Calculations on AmBr$_{4}$Fr$_{2}$ (#139) with r2SCAN+rVV10 shifted to the HSE06 gap yield a long-wavelength refractive index of 1.78, an electronic dielectric constant of 3.18, a 589 nm refractive index of 1.95, a double refraction at long wavelengths of 0.046, a birefringence at 589 nm of 0.209 and a direct absorption onset at α = 1 μm⁻¹ of 2.05 eV.
In the lab, Mn3O4 (hausmannite, I41/amd) shows a size of the birefringence of 0.31 (at 589 nm, uniaxial negative). In the lab, Mn3O4 (tetragonal, I41/amd) shows a refractive index of 2.46 (293 K). Calculations on Mn3O4 (I41/a) with r2SCAN+U shifted to the HSE06 gap yield a long-wavelength refractive index of 2.19, an electronic dielectric constant of 4.81, a 589 nm refractive index of 2.31, a double refraction at long wavelengths of 0.184, a birefringence at 589 nm of 0.226 and an Abbe number V$_{d}$ of 11.
Calculations on F$_{7}$PSn (#1) with r2SCAN+rVV10 shifted to the HSE06 gap yield a long-wavelength refractive index of 1.60, an electronic dielectric constant of 2.55, a 589 nm refractive index of 1.62, a double refraction at long wavelengths of 0.007, a birefringence at 589 nm of 0.009 and an Abbe number V$_{d}$ of 44.
With r2SCAN+U shifted to the HSE06 gap, we obtain for Na$_{2}$NiO$_{6}$Se$_{2}$ (#147) a long-wavelength refractive index of 1.81, an electronic dielectric constant of 3.26, a 589 nm refractive index of 1.84, a double refraction at long wavelengths of 0.158, a birefringence at 589 nm of 0.170 and an Abbe number V$_{d}$ of 39.
Calculations on BaF$_{8}$InNa$_{2}$ (#10) with r2SCAN shifted to the HSE06 gap yield a long-wavelength refractive index of 1.44, an electronic dielectric constant of 2.07, a 589 nm refractive index of 1.46, a double refraction at long wavelengths of 0.128, a birefringence at 589 nm of 0.150 and an Abbe number V$_{d}$ of 27.
With r2SCAN+rVV10 shifted to the HSE06 gap, we obtain for Rb$_{3}$KAu$_{2}$Sb$_{2}$ (Pm) a long-wavelength refractive index of 2.68, an electronic dielectric constant of 7.20, a 589 nm refractive index of 3.43, a double refraction at long wavelengths of 0.560, a birefringence at 589 nm of 1.056 and a direct absorption onset at α = 1 μm⁻¹ of 1.99 eV.
With r2SCAN shifted to the HSE06 gap, we obtain for P$_{3}$PmZn$_{3}$ (#194) a long-wavelength refractive index of 3.40, an electronic dielectric constant of 11.6, a 589 nm refractive index of 4.37, a double refraction at long wavelengths of 0.064, a birefringence at 589 nm of 0.629 and a direct absorption onset at α = 1 μm⁻¹ of 1.92 eV.
With r2SCAN shifted to the HSE06 gap, we obtain for RbPF$_{6}$ (rubidium hexafluorophosphate) (#166) a long-wavelength refractive index of 1.37, an electronic dielectric constant of 1.87, a 589 nm refractive index of 1.37, a double refraction at long wavelengths of 0.001, a birefringence at 589 nm of 0.001 and an Abbe number V$_{d}$ of 150.
With r2SCAN+rVV10 shifted to the HSE06 gap, we obtain for AgLaS$_{2}$SrTe (#63) a long-wavelength refractive index of 2.48, an electronic dielectric constant of 6.16, a 589 nm refractive index of 2.69, a double refraction at long wavelengths of 0.042, a birefringence at 589 nm of 0.061 and a direct absorption onset at α = 1 μm⁻¹ of 2.86 eV.
With r2SCAN shifted to the HSE06 gap, we obtain for KFeTiS3 (Cmcm) a long-wavelength refractive index of 3.52, an electronic dielectric constant of 12.4, a double refraction at long wavelengths of 1.919, a birefringence at 589 nm of 1.341 and a direct absorption onset at α = 1 μm⁻¹ of 1.26 eV.
With r2SCAN shifted to the HSE06 gap + SOC, we obtain for BiO$_{8}$Se$_{2}$Tl (#148) a long-wavelength refractive index of 1.95, an electronic dielectric constant of 3.80, a 589 nm refractive index of 2.01, a double refraction at long wavelengths of 0.018, a birefringence at 589 nm of 0.020 and an Abbe number V$_{d}$ of 23.
With r2SCAN shifted to the HSE06 gap, we obtain for BeF$_{4}$LiNa (#62) a long-wavelength refractive index of 1.33, an electronic dielectric constant of 1.76, a 589 nm refractive index of 1.33, a double refraction at long wavelengths of 0.002, a birefringence at 589 nm of 0.002 and an Abbe number V$_{d}$ of 130.
With r2SCAN+rVV10 shifted to the HSE06 gap, we obtain for Cl$_{6}$TlY (#148) a long-wavelength refractive index of 1.97, an electronic dielectric constant of 3.87, a 589 nm refractive index of 2.05, a double refraction at long wavelengths of 0.001, a birefringence at 589 nm of 0.004 and an Abbe number V$_{d}$ of 15.
With r2SCAN shifted to the HSE06 gap, we obtain for Gd$_{4}$O$_{7}$S$_{3}$Si$_{2}$ (#141) a long-wavelength refractive index of 2.17, an electronic dielectric constant of 4.69, a 589 nm refractive index of 2.24, a double refraction at long wavelengths of 0.000, a birefringence at 589 nm of 0.001 and an Abbe number V$_{d}$ of 23.
Calculations on B$_{2}$KO$_{6}$SrY (#11) with r2SCAN shifted to the HSE06 gap yield a long-wavelength refractive index of 1.70, an electronic dielectric constant of 2.87, a 589 nm refractive index of 1.71, a double refraction at long wavelengths of 0.060, a birefringence at 589 nm of 0.063 and an Abbe number V$_{d}$ of 59.
With r2SCAN shifted to the HSE06 gap, we obtain for NaAuF$_{4}$ (sodium tetrafluoroaurate) (#140) a long-wavelength refractive index of 1.63, an electronic dielectric constant of 2.65, a 589 nm refractive index of 1.65, a double refraction at long wavelengths of 0.109, a birefringence at 589 nm of 0.118 and an Abbe number V$_{d}$ of 41.